Calculated properties

crystal; symmetry; method; result
Cu₃Ni₂Y; P6/mmm; r2SCAN meta-GGA; "cell volume 83.28 Å³; number of atoms in the cell 6"
AlIn₃P₄; P4̄m2; DFT (PBEsol); "cell volume V 192.3 Å³; number of atoms in the cell 8"
rhombohedral Bi; R-3m; PBEsol+D3(BJ); conventional cell volume (hexagonal axes, 6 atoms) 195.5 Å³
Cu₃Ba₃Ge₂₀; Pm3̄n; r2SCAN meta-GGA; "volume of the unit cell (52 atoms) 1193 Å³; volume per atom 22.95 Å³"